{"compound": "(PI3)(P4O9)", "space_group": "R3m", "method": "r2SCAN+D4", "theoretical band gap [eV]": 2.60}
{"compound": "Na3VO4", "space_group": "P21", "method": "HSE06, on the structure from r2SCAN", "electronic permittivity in HSE06": 2.62}
{"compound": "Co5NiPt2", "space_group": "P4/mmm, #123", "method": "r2SCAN", "net moment [μB/atom]": 1.42}
{"compound": "Nb3Al2C", "space_group": "P4132, #213", "method": "r2SCAN", "energy of formation [eV/atom]": -0.56}